AlIrOsZr in F-43m, cubic; PET-OMAD-S (machine-learned potential); formation energy -0.69 eV per atom
AgGaAl4S8 in P-42m, electrons; r2SCAN+SOC; highest power factor over relaxation time (300 K) 10 ×10¹⁰ W/(m K² s); highest power factor over relaxation time (600 K) 29 ×10¹⁰ W/(m K² s); highest power factor over relaxation time (900 K) 48 ×10¹⁰ W/(m K² s)
Y3BO3S3 in P-1, triclinic, at 600 K; DFT (r2SCAN); frequency below which heat is carried (50%) 58 cm-1; frequency below which heat is carried (90%) 159 cm-1
C7H6O4S in P21/c, monoclinic; r2SCAN+rVV10; mean Bader basin volume (C) 8.3 Å³; mean Bader basin volume (H) 5.2 Å³; mean Bader basin volume (O) 17.0 Å³; mean Bader basin volume (S) 23.6 Å³
Sc2UCa3As6 in C2/m, monoclinic; DFT (r2SCAN); mean Bader charge (Ca) 1.43 e; mean Bader charge (U) 1.74 e; mean Bader charge (Sc) 1.70 e; mean Bader charge (As) -1.57 e
SnNpTlSe3 in P21/m, monoclinic; r2SCAN+rVV10; magnetic moment 0.67 μB per atom
β-Ga2O3 (001)/Ag interface; DFT (r2SCAN); interface energy 1.73 J/m²
Bi2Sr2O5 in P21/c, monoclinic, at 300 K; DFT (r2SCAN); frequency below which heat is carried in 100 nm grains (50%) 46 cm-1; frequency below which heat is carried in 100 nm grains (90%) 267 cm-1
NdMg2 (100) [Fd-3m]/AlP (100) [F-43m] stack; r2SCAN+rVV10; shortest distance across 2.53 Å; interface dipole -2.23 eV
In3IrY3Ge2 in P-62m, hexagonal; DFT (r2SCAN); field gradient Vzz (Ge) -9.40 ×10²¹ V/m²; field gradient's asymmetry (Ge) 0.00; quadrupole coupling size (Ge) 44.5 MHz; highest NQR line (Ge) 7.42 MHz
Ba2BN2F in Pnma, orthorhombic, Ba vacancy, site 4c at 0.18 0.25 0.51; r2SCAN with HSE06 band edges; transition level above valence band (-1/-2) 1.13 eV; transition level below conduction band (-1/-2) 2.56 eV
PdBF5 in P4/n, tetragonal; DFT (r2SCAN); electron density of states mass 39 m_e; effective density of conduction states at 300 K 6e+21 per cm³; distance to the next conduction band of its spin 0.00 eV; hole mass 1.1 m_e; hole density of states mass 11 m_e; effective density of valence states at 300 K 8.9e+20 per cm³
Ag2Ga2TeSe3 in C2, interstitial H; hybrid DFT (HSE06); transition level above valence band (+1/-1) 1.13 eV; transition level below conduction band (+1/-1) 0.23 eV
disulfur dinitride (S2N2) in P21/c, monoclinic; BSE on r2SCAN; linear dichroism of the N K edge 7.86 Mb; depth of the N K edge's first peak under the conduction band by the Bethe-Salpeter equation 2.9 eV
HZO (HfZrO4) in Pc, monoclinic, Y–Ta complex (Y_Zr–Ta_Hf), an ordered alloy; PBE0 (remark: some electrons of Ta_Hf–Y_Zr(-4) may be the host's own; some electrons of Ta_Hf(-3) may be the host's own); binding energy (positive if they attract) (Ta_Hf(-3) + Y_Zr(-1) → Ta_Hf–Y_Zr(-4)) -0.29 eV
Cu3Tb3Sb4 in I-43d, cubic; DFT (r2SCAN); mean phonon frequency (Tb) 94 cm-1; mean phonon frequency (Cu) 154 cm-1; mean phonon frequency (Sb) 125 cm-1
rutile ruthenium dioxide, Mn dopant on a Ru site, 1 in 8; DFT (r2SCAN); mean distance from the doped site to its 6 nearest neighbours 1.917 Å
CaPtGa3 in I4mm; r2SCAN+rVV10; share of the equilibrium shape on {001} 0.7 %
NiPt5Sb in P4/mmm; PBEsol+DMFT at 600 K with a fixed double counting; magnetic ions' share of the states at the poorer edge of the gap by DMFT, taken as 0 if there is no gap or a wide band sets it 0.00 %
Cu3FeTi8 in P4/mmm, tetragonal; DFT (r2SCAN); permittivity at 633 nm (ε1) -0.41; permittivity at 633 nm (ε2) 32
Au6La2Si3 in P-62m, hexagonal; PBEsol+SOC; phonon-limited resistivity at 300 K 62.0 μΩ cm
NiFeScGe2 in I-4m2, tetragonal; DFT (r2SCAN); electrons per atom (filled shells, Ge 4s) 1.4; band centre from the Fermi level (filled shells, Ge 4s) -9.65 eV; electrons per atom (filled shells, Ge 4p) 3.3; band centre from the Fermi level (filled shells, Ge 4p) -3.78 eV
Nb3Zr3CN5 in P4mm, tetragonal; DFT (r2SCAN); volume 11.5 Å³ per atom
Rh2BaSi2 in I4/mmm, tetragonal; DFT (r2SCAN); reflectance (450 nm) 43 %; reflectance (550 nm) 42 %; reflectance (633 nm) 51 %; reflectance (650 nm) 52 %
HfRh2Ge in Cmcm, orthorhombic; DFT (r2SCAN); states at Fermi level with spin-orbit coupling 0.49 per eV per atom
Ag2ZnSiTe4 in I-4, Zn on Si's site; r2SCAN+rVV10 with HSE06 band edges; unpaired electrons (charge 0) 0.00; unpaired electrons (charge -1) 1; unpaired electrons (charge -2) 0.00
GeSiS3 in P21/c, monoclinic, n-type conduction; r2SCAN+SOC; Seebeck coefficient at 300 K (doping 1e+18 per cm³) -430 μV/K; Seebeck coefficient at 300 K (doping 1e+19 per cm³) -238 μV/K; Seebeck coefficient at 300 K (doping 1e+20 per cm³) -85 μV/K
Sr2NiIrO6 in Fm-3m; r2SCAN+U; computed band gap 0.64 eV
C13H16N4OS in P-1, triclinic; r2SCAN+rVV10; field gradient Vzz (O) 13.5 ×10²¹ V/m²; field gradient's asymmetry (O) 0.46; quadrupole coupling size (O) 8.37 MHz; highest NQR line (O) 2.42 MHz; field gradient Vzz (S) 22.5 ×10²¹ V/m²; field gradient's asymmetry (S) 0.36
FeBa2S3 in Pnma, orthorhombic; r2SCAN+rVV10 shifted to the HSE06 gap; refractive index at 589 nm (along a) 2.39; refractive index at 589 nm (along b) 2.37; refractive index at 589 nm (along c) 2.30
amorphous Al2SiO5, W on Al's site, mean over sites; hybrid DFT (HSE06) (remark: this method missed its lab check; a learned potential made the glass; HSE06 spreads holes too much in silica; often inside a band); vertical level above valence band (charge 0 to -1) 6.15 eV; vertical level below conduction band (charge 0 to -1) -0.42 eV
substitutional Bi on the Ge or Si site at the SiO2/Si0.5Ge0.5(001) heterointerface, 1.62×10¹⁴ per cm²; hybrid DFT (HSE06) (remark: an idealized interface; this method failed its lab check); segregation energy (from the interior of Si0.5Ge0.5) 0.00 eV